Simulation summary

According to SevenNet-l3i5 (machine-learned potential), TaW₂Mo₈ (space group C2/m, No. 12) has a cell volume (22 atoms) of 354.9 Å³.
According to GFN1-xTB (tight binding), InGa₆P₇ (space group R3, No. 146) has a cell volume (hexagonal axes) of 958.4 Å³, a number of formula units Z of 3 and a volume per atom of 22.82 Å³.
At the r2SCAN level, Pm₂₉CdN₂₉S (space group P4/m, No. 83) shows a cell volume of 1003 Å³, a number of atoms in the cell of 60 and a volume per atom of 16.72 Å³.
At the r2SCAN+U+rVV10 level, Tl₂CrUCl₈ (space group P-1, No. 2) shows a cell volume (Z = 1) of 348.5 Å³.
At the r2SCAN level, Mg₉HgAl₄Se₁₆ (space group C2, No. 5) shows a cell volume of 1558 Å³ and a number of formula units Z of 2.
According to rSCAN, LaPt₅ (space group P6/mmm, No. 191) has a cell volume of 112.2 Å³ and a number of formula units Z of 1.
According to PBEsol, ZrMoW₂N₂ (space group Amm2, No. 38) has a cell volume of 155.6 Å³, a number of atoms in the cell of 12 and a volume per atom of 12.97 Å³.
At the PBEsol level, γ-Nb₄N₃ shows a cell volume (14 atoms) of 163.4 Å³.
According to r2SCAN+rVV10, La₃GeN (space group Pm-3m, No. 221) has a cell volume of 125.6 Å³, a number of formula units Z of 1 and a volume per atom of 25.12 Å³.
At the PBEsol level, Sn₃S₂Se (space group I4/mmm, No. 139) shows a cell volume of 293.9 Å³ and a number of formula units Z of 2.
According to BEEF-vdW, SrCaAu₂Zn₂ (space group P-3m1, No. 164) has a cell volume (6 atoms) of 148.9 Å³.
According to PBE+D3, Pb₃ZnS₄ (space group R-3m, No. 166) has a cell volume (hexagonal axes, Z = 3) of 567.9 Å³.